Computed values

compound & space group & theory & result \\
\hline
rhombohedral HfMn$_{3}$CuZn & R3m & DFT-r2SCAN & unit cell volume (hexagonal axes, 18 atoms) 232.8 Å³ \\
Sc7Ge2Te2 & Imm2 & DFT-r2SCAN & unit cell volume (22 atoms) 493.5 Å³; volume per atom 22.43 Å³ \\